DFT results

Ga4AuCu3La2 (P-4m2) was studied in r2SCAN, where its CIE 1976 lightness equals 79, its CIE a* equals 1, its b* equals 6 and its CIELAB chroma equals 6.